| crystal | symmetry | system | theory | remark | result |
|---|---|---|---|---|---|
| SiC2N4 | Pn-3m | +3.6% biaxial strain parallel to (111) | LDA | - | computed electronic band gap 4.1 eV |
| Cd5ZnS5Te | P3m1 | - | HSE06 | - | computed electronic band gap 0.7 eV |
| terbium nickel boride (Tb3Ni7B2) | P63/mmc | - | r²SCAN | - | formation energy from the elements -0.5 eV atom⁻¹ |
| glassy Ta0.5La0.3Nb0.11Ti0.09O2.155 | - | - | r2SCAN+rVV10 | a learned potential made the glass | harmonic cV at 500 K 0.387 J g⁻¹ K⁻¹; harmonic cV at 600 K 0.400 J g⁻¹ K⁻¹ |
| clinohedrite (CaZnSiO4·H2O) | - | - | r²SCAN | - | most intense Raman peak 2987 cm⁻¹; area percentage of the strongest Raman peak 14; absolute Raman efficiency of the dominant peak 23 ×10⁻⁹ per cm per sr; total Raman scattering efficiency 170 ×10⁻⁹ per cm per sr; Tr(ε∞)/3 2.86 |
| Y-Ag-Ga compound Y5AgGa4 | P4/mmm | - | r²SCAN | - | electric field gradient (EFG) Vzz at silver nuclei 0.53 ×10²¹ V/m²; ηQ(Ag) 0.00 |
| Ca-Ag-In compound CaAg3In2 | Cmcm | - | r²SCAN | - | ρλ figure of merit along the worst transport axis 18.9 ×10⁻¹⁶ Ω m² |
| MgBeHg2S4 | I-42m | - | PET-OMAD-S (machine-learned potential) | - | mean atomic volume 21 Å3/atom |
| yttrium silicide (Y5Si3) | P63/mcm | arsenic substituting for silicon, 1 out of 12 | PBEsol | - | substitution energy E_sub -1.3 eV |
| In4AsP3 | P-43m | interstitial Cl | r2SCAN+rVV10, against HSE06's band edges | - | position of the defect's donor level below E_CBM 0.26 eV; acceptor CTL w.r.t. VBM 0.88 eV; ionisation energy of the defect's deepest level with respect to the closer band edge 0.26 eV |
| La-Mg-Cu compound La3Mg7Cu4 | C2/m | - | r²SCAN | - | R at λ = 450 nm 58 %; R at λ = 550 nm 66 %; R at λ = 633 nm 67 %; R at λ = 650 nm 68 % |
| rhombohedral Ni3S2(10-11)/tetragonal PdS(001) interface | - | - | r2SCAN+rVV10 | - | shortest interatomic distance across the interface 2.26 Å; interfacial dipole shift -0.66 eV |
| yttrium iridium phosphide (YIrP2) | I-4m2 | at the lattice parameters of YNiP2 | optB88-vdW | - | minimum optical phonon frequency ω_min at the Γ point (imaginary modes negative) 122.1 cm⁻¹ |
| substitutional Al on the Si site at the C54-TiSi2(010)/Si(001) interface | - | 1.35×10¹⁴ atoms/cm² | r²SCAN | the contact is strongly strained; the reference site may not be converged; an idealized interface; this method failed its lab check | energy of segregation from the silicon interior to the interface -1.66 eV; dopant segregation energy, C54 TiSi2 bulk to interface -0.83 eV; impurity energy in bulk C54 TiSi2 referenced to bulk Si -0.83 eV |
| Zr-Ir-Zn compound Zr3Ir4Zn | Im-3m | - | r²SCAN | - | formation energy from the elements -0.7 eV atom⁻¹ |
| palladium nickel germanide (PdNiGe2) | Pmc21 | - | PBEsol | - | ρ(300 K) 15 μΩ-cm |
| lanthanum gallium oxide (La3GaO) | P4/mmm | (110)-oriented surface, thickness t = 10.7 Å | r²SCAN | - | work function φ 2.7 eV |
| tantalum platinum antimonide (Ta6PtSb) | Pm-3 | - | r²SCAN | - | formation energy from the elements -0.2 eV atom⁻¹ |
| cesium cobalt iodide (Cs2CoI4) | Pnma | - | r2SCAN+U+rVV10 | - | bulk modulus B0 12 GPa |
| ZrSiO4 | I41/amd | complex formed by phosphorus substituting for silicon and fluorine substituting for oxygen | PBE0 | - | (0/2+) CTL above the VBM 4.25 eV |
| Co-Pd-Ni compound Co6PdNi | P3m1 | (11-20)-oriented surface, thickness t = 3.8 Å | r2SCAN+rVV10 | - | net magnetic moment μ 1.7 μB per atom |
| calcium cerium thorium nitride (Ca3Ce2ThN6) | C2/m | - | r²SCAN | - | mean atomic volume 16 Å3/atom |
| eitelite Na2Mg(CO3)2 | - | - | r2SCAN0 | - | computed direct band gap 8.05 eV |
| C5FeO5 | C2/c | +2.4% biaxial strain in (100), no Poisson relaxation | HSE06+D3 | - | nearest-neighbor distance averaged over all atoms 1.203 Å; distance from carbon to the closest atom in its first coordination shell 1.141 Å; longest C bond length in the first coordination shell 1.147 Å |